Task: estimate the HSE06 result for triclinic Ag₁₆Hg₇RhGe₈O₃₂ (P1, #1).
Answer: calculated band gap 0.8 eV

Task: estimate the HSE06 result for N incorporated on the O sublattice in gamma-YPS (P2₁/c, #14) (2a site at (0, 0, 0)).
Answer: (+/0) charge transition level above the VBM 1.26 eV, (+/0) charge transition level below the CBM 5.47 eV, (0/−) charge transition level above the VBM 2.78 eV and (0/−) charge transition level below the CBM 3.95 eV